Within r2SCAN meta-GGA, rock-salt RuH is found to have a permittivity at 633 nm (ε1) of -18 and a permittivity at 633 nm (ε2) of 29.
LiBaCu2P2 (P-3m1) was studied in r2SCAN meta-GGA, where its permittivity at 633 nm (ε1) equals 3.3 and its permittivity at 633 nm (ε2) equals 6.4.
Within r2SCAN meta-GGA, La2Pt4Ga3Bi (P-4m2, no. 115) is found to have a permittivity at 633 nm (ε1) of -7.9 and a permittivity at 633 nm (ε2) of 14.
YRhPdSi2 (I-4m2, no. 119) was studied in r2SCAN meta-GGA, where its permittivity at 633 nm (ε1) equals -6.4 and its permittivity at 633 nm (ε2) equals 14.